Simulation summary

AgVP₂Se₆ (space group No. 1) by r2SCAN+rVV10 and HSE06 => high-frequency dielectric constant ε_∞ 7.75, ionic dielectric constant ε_ion 2.47, optical index n 2.78, birefringence 0.733, sub-bandgap reflectance 0.222, optical polarizability 38.8 Å³ per formula unit
Tm(SeO₃)F (space group No. 14) by HSE06 => high-frequency dielectric constant ε_∞ 3.27, optical index n 1.81, birefringence 0.148, sub-bandgap reflectance 0.083, optical polarizability 7.98 Å³ per formula unit
BiHP4O12 (space group P-1) by r2SCAN => high-frequency dielectric constant ε_∞ 2.83, ionic dielectric constant ε_ion 5.41, optical index n 1.68, birefringence 0.044, sub-bandgap reflectance 0.065, optical polarizability 20.8 Å³ per formula unit
AuPS4 (space group P-1) by HSE06 => high-frequency dielectric constant ε_∞ 5.22, optical index n 2.28, birefringence 0.912, sub-bandgap reflectance 0.153, optical polarizability 21.4 Å³ per formula unit
NiScGaO₄ (space group No. 74) by HSE06 => high-frequency dielectric constant ε_∞ 3.99, optical index n 2.00, birefringence 0.038, sub-bandgap reflectance 0.111, optical polarizability 9.02 Å³ per formula unit
Zn₂SnSiP₄ (space group No. 82) by HSE06 => high-frequency dielectric constant ε_∞ 9.28, optical index n 3.05, birefringence 0.014, sub-bandgap reflectance 0.256, optical polarizability 29.0 Å³ per formula unit
TlHoTe2 (space group R-3m) by r2SCAN and r2SCAN+rVV10 => high-frequency dielectric constant ε_∞ 9.00, ionic dielectric constant ε_ion 11.4, optical index n 3.00, birefringence 0.097, sub-bandgap reflectance 0.250, optical polarizability 23.4 Å³ per formula unit
ZnFeSn2O6 (space group P1) by r2SCAN+U and HSE06 => high-frequency dielectric constant ε_∞ 4.05, ionic dielectric constant ε_ion 8.69, optical index n 2.01, birefringence 0.061, sub-bandgap reflectance 0.113, optical polarizability 14.0 Å³ per formula unit